Simulation summary

Within DFT (r2SCAN), niobium nitride (Nb16N17) (Pmm2) is found to have a density ρ of 7.90 g/cc, a formation energy with respect to competing phases of 20 meV/atom, a cohesive energy E_c of 6.89 eV/atom and a N(E_F) of 0.16 per eV per atom.